Simulation summary

[r²SCAN] rhombohedral Li4RuGa2 in R-3m, #166: mean linear thermal expansion at 300 K in the full quasi-harmonic approximation by r2SCAN = 42.1 10⁻⁶/K, share of the positive part of the expansion at 300 K that modes with a negative Grüneisen parameter cancel, by r2SCAN = 2 %, product of Young's modulus and the square of r2SCAN's mean linear expansion at 300 K = 64.3 J/(m³ K²)
[r2SCAN+rVV10] tetragonal InAl2BiSb2 in I-4m2, #119: mean linear thermal expansion at 300 K in the full quasi-harmonic approximation by r2SCAN = 4.9 10⁻⁶/K, share of the positive part of the expansion at 300 K that modes with a negative Grüneisen parameter cancel, by r2SCAN = 31 %
[r²SCAN] monoclinic Y5Mo2O12 in C2/m, #12: mean linear thermal expansion at 300 K in the full quasi-harmonic approximation by r2SCAN = 7.2 10⁻⁶/K, share of the positive part of the expansion at 300 K that modes with a negative Grüneisen parameter cancel, by r2SCAN = 1 %
[r²SCAN] Zr3Si in P42/n: mean linear thermal expansion at 300 K in the full quasi-harmonic approximation by r2SCAN = 7.4 10⁻⁶/K, share of the positive part of the expansion at 300 K that modes with a negative Grüneisen parameter cancel, by r2SCAN = 0.00 %